DFT results

Calculations on SrCaMnF6 (P312) with r2SCAN+U yield a bulk over shear modulus of 2.59, a longitudinal sound speed of 5.30 km/s, a transverse sound speed of 2.67 km/s, a mean sound speed of 3.00 km/s, a Debye temperature of 357 K and a minimum lattice thermal conductivity of 0.95 W/(m K).